FeNi4 in I4/m was studied in r2SCAN meta-GGA, where its ρλ product along the least favorable axis equals 8.12 ×10⁻¹⁶ Ω m² and its transport spin polarisation equals 74 %.
SrPtZn$_{2}$Ge in Imm2, #44 was studied in r2SCAN meta-GGA, where its ρλ product along the least favorable axis equals 15.1 ×10⁻¹⁶ Ω m².